First-principles data

- SrAl₄Sb₂O₁₂ (I4/m, No. 87): r2SCAN per-axis rms displacement of Sr atoms from equilibrium at 0 K 0.049 Å, per-axis rms displacement of Al atoms from equilibrium at 0 K 0.042 Å, per-axis rms displacement of Sb atoms from equilibrium at 0 K 0.028 Å, per-axis rms displacement of O atoms from equilibrium at 0 K 0.050 Å
- K₆IBr₅ (C2/m, No. 12): r2SCAN+rVV10 per-axis rms displacement of K atoms from equilibrium at 0 K 0.067 Å, per-axis rms displacement of I atoms from equilibrium at 0 K 0.051 Å, per-axis rms displacement of Br atoms from equilibrium at 0 K 0.057 Å
- yttrium zirconium nitride (Y₄ZrN₅) (I4/m, No. 87): r2SCAN per-axis rms displacement of Y atoms from equilibrium at 0 K 0.033 Å, per-axis rms displacement of Zr atoms from equilibrium at 0 K 0.035 Å, per-axis rms displacement of N atoms from equilibrium at 0 K 0.055 Å
- alpha-strontium metasilicate: r2SCAN per-axis rms displacement of Sr atoms from equilibrium at 0 K 0.040 Å, per-axis rms displacement of Si atoms from equilibrium at 0 K 0.042 Å, per-axis rms displacement of O atoms from equilibrium at 0 K 0.059 Å
- M-YTaO4 (C2/c): r2SCAN per-axis rms displacement of Y atoms from equilibrium at 0 K 0.034 Å, per-axis rms displacement of Ta atoms from equilibrium at 0 K 0.027 Å, per-axis rms displacement of O atoms from equilibrium at 0 K 0.054 Å
- Sr₂Cu₃O₄Cl₂ (I4/mmm, No. 139): r2SCAN per-axis rms displacement of Sr atoms from equilibrium at 0 K 0.043 Å, per-axis rms displacement of Cu atoms from equilibrium at 0 K 0.042 Å, per-axis rms displacement of O atoms from equilibrium at 0 K 0.061 Å, per-axis rms displacement of Cl atoms from equilibrium at 0 K 0.062 Å
- calcium silver fluoride (CaAgF₃) (Pnma, No. 62): r2SCAN per-axis rms displacement of Ag atoms from equilibrium at 0 K 0.051 Å, per-axis rms displacement of Ca atoms from equilibrium at 0 K 0.050 Å, per-axis rms displacement of F atoms from equilibrium at 0 K 0.076 Å
- uranium iron boride (UFe₃B₂) (P6/mmm, No. 191): r2SCAN per-axis rms displacement of U atoms from equilibrium at 0 K 0.029 Å, per-axis rms displacement of Fe atoms from equilibrium at 0 K 0.040 Å, per-axis rms displacement of B atoms from equilibrium at 0 K 0.058 Å
- Ca₄O₃F₂ (C2/m, No. 12): r2SCAN per-axis rms displacement of Ca atoms from equilibrium at 0 K 0.046 Å, per-axis rms displacement of O atoms from equilibrium at 0 K 0.058 Å, per-axis rms displacement of F atoms from equilibrium at 0 K 0.061 Å
- glaserite-type Cs₁.₅Na₀.₅MoO₄: r2SCAN per-axis rms displacement of Cs atoms from equilibrium at 0 K 0.049 Å, per-axis rms displacement of Na atoms from equilibrium at 0 K 0.076 Å, per-axis rms displacement of Mo atoms from equilibrium at 0 K 0.043 Å, per-axis rms displacement of O atoms from equilibrium at 0 K 0.078 Å
- Eu₂PI (R3̄m, No. 166): r2SCAN+rVV10 per-axis rms displacement of Eu atoms from equilibrium at 0 K 0.038 Å, per-axis rms displacement of P atoms from equilibrium at 0 K 0.053 Å, per-axis rms displacement of I atoms from equilibrium at 0 K 0.043 Å
- face-centered cubic aluminum: r2SCAN per-axis rms displacement of Al atoms from equilibrium at 0 K 0.055 Å
- thorium(IV) nitride (Th₃N₄) (R3̄m, No. 166): r2SCAN per-axis rms displacement of Th atoms from equilibrium at 0 K 0.028 Å, per-axis rms displacement of N atoms from equilibrium at 0 K 0.062 Å
- strontium calcium selenide (Sr₂CaSe₃) (Immm, No. 71): r2SCAN+rVV10 per-axis rms displacement of Sr atoms from equilibrium at 0 K 0.042 Å, per-axis rms displacement of Ca atoms from equilibrium at 0 K 0.053 Å, per-axis rms displacement of Se atoms from equilibrium at 0 K 0.044 Å
- gallium(III) selenide (Ga₂Se₃) (I4₁md, No. 109): r2SCAN+rVV10 per-axis rms displacement of Ga atoms from equilibrium at 0 K 0.046 Å, per-axis rms displacement of Se atoms from equilibrium at 0 K 0.048 Å
- lanthanum fluoride selenide (LaSeF) (P6₃/mmc, No. 194): r2SCAN per-axis rms displacement of La atoms from equilibrium at 0 K 0.035 Å, per-axis rms displacement of Se atoms from equilibrium at 0 K 0.043 Å, per-axis rms displacement of F atoms from equilibrium at 0 K 0.061 Å
- BaIn2O4 (P21/m): r2SCAN per-axis rms displacement of Ba atoms from equilibrium at 0 K 0.037 Å, per-axis rms displacement of In atoms from equilibrium at 0 K 0.033 Å, per-axis rms displacement of O atoms from equilibrium at 0 K 0.057 Å
- Gd2MoO6 (I41/acd): r2SCAN per-axis rms displacement of Gd atoms from equilibrium at 0 K 0.031 Å, per-axis rms displacement of Mo atoms from equilibrium at 0 K 0.038 Å, per-axis rms displacement of O atoms from equilibrium at 0 K 0.059 Å
- erbium platinum antimonide (ErPtSb) (F4̄3m, No. 216): r2SCAN per-axis rms displacement of Er atoms from equilibrium at 0 K 0.031 Å, per-axis rms displacement of Pt atoms from equilibrium at 0 K 0.032 Å, per-axis rms displacement of Sb atoms from equilibrium at 0 K 0.033 Å
- BaPdTeO₆ (P312, No. 149): r2SCAN per-axis rms displacement of Ba atoms from equilibrium at 0 K 0.038 Å, per-axis rms displacement of Pd atoms from equilibrium at 0 K 0.031 Å, per-axis rms displacement of Te atoms from equilibrium at 0 K 0.030 Å, per-axis rms displacement of O atoms from equilibrium at 0 K 0.057 Å
- tetragonal YOF (P4/nmm): r2SCAN per-axis rms displacement of Y atoms from equilibrium at 0 K 0.035 Å, per-axis rms displacement of O atoms from equilibrium at 0 K 0.053 Å, per-axis rms displacement of F atoms from equilibrium at 0 K 0.065 Å
- barium zirconium oxide (Ba₄ZrO₆) (R3̄c, No. 167): r2SCAN per-axis rms displacement of Ba atoms from equilibrium at 0 K 0.039 Å, per-axis rms displacement of Zr atoms from equilibrium at 0 K 0.034 Å, per-axis rms displacement of O atoms from equilibrium at 0 K 0.064 Å
- Hf₃GeO₈ (I4̄2m, No. 121): r2SCAN per-axis rms displacement of Hf atoms from equilibrium at 0 K 0.028 Å, per-axis rms displacement of Ge atoms from equilibrium at 0 K 0.033 Å, per-axis rms displacement of O atoms from equilibrium at 0 K 0.053 Å
- calcium hafnium sulfide (Ca₂HfS₄) (Cmmm, No. 65): r2SCAN per-axis rms displacement of Ca atoms from equilibrium at 0 K 0.051 Å, per-axis rms displacement of Hf atoms from equilibrium at 0 K 0.034 Å, per-axis rms displacement of S atoms from equilibrium at 0 K 0.050 Å
- MnCu3 (Pm-3m): r2SCAN per-axis rms displacement of Mn atoms from equilibrium at 0 K 0.043 Å, per-axis rms displacement of Cu atoms from equilibrium at 0 K 0.044 Å
- Ba3ScRhO6 (R-3c): r2SCAN per-axis rms displacement of Ba atoms from equilibrium at 0 K 0.035 Å, per-axis rms displacement of Sc atoms from equilibrium at 0 K 0.039 Å, per-axis rms displacement of Rh atoms from equilibrium at 0 K 0.030 Å, per-axis rms displacement of O atoms from equilibrium at 0 K 0.057 Å
- barium yttrium iron oxide (Ba₂YFe₃O₈) (P4/mmm, No. 123): r2SCAN+U per-axis rms displacement of Ba atoms from equilibrium at 0 K 0.034 Å, per-axis rms displacement of Y atoms from equilibrium at 0 K 0.036 Å, per-axis rms displacement of Fe atoms from equilibrium at 0 K 0.039 Å, per-axis rms displacement of O atoms from equilibrium at 0 K 0.057 Å
- barium lanthanum gallium oxide (BaLaGaO₄) (P2₁2₁2₁, No. 19): r2SCAN per-axis rms displacement of Ba atoms from equilibrium at 0 K 0.038 Å, per-axis rms displacement of La atoms from equilibrium at 0 K 0.033 Å, per-axis rms displacement of Ga atoms from equilibrium at 0 K 0.037 Å, per-axis rms displacement of O atoms from equilibrium at 0 K 0.063 Å
- InGa2MoO6 (C2/c): r2SCAN+U per-axis rms displacement of In atoms from equilibrium at 0 K 0.033 Å, per-axis rms displacement of Ga atoms from equilibrium at 0 K 0.036 Å, per-axis rms displacement of Mo atoms from equilibrium at 0 K 0.032 Å, per-axis rms displacement of O atoms from equilibrium at 0 K 0.054 Å
- perovskite bismuth indate (Pna2₁, No. 33): r2SCAN per-axis rms displacement of Bi atoms from equilibrium at 0 K 0.032 Å, per-axis rms displacement of In atoms from equilibrium at 0 K 0.033 Å, per-axis rms displacement of O atoms from equilibrium at 0 K 0.059 Å
- calcium carbide-III: r2SCAN per-axis rms displacement of Ca atoms from equilibrium at 0 K 0.052 Å, per-axis rms displacement of C atoms from equilibrium at 0 K 0.073 Å
- barium scandium sulfide (BaSc₂S₄) (Cmcm, No. 63): r2SCAN per-axis rms displacement of Ba atoms from equilibrium at 0 K 0.039 Å, per-axis rms displacement of Sc atoms from equilibrium at 0 K 0.048 Å, per-axis rms displacement of S atoms from equilibrium at 0 K 0.052 Å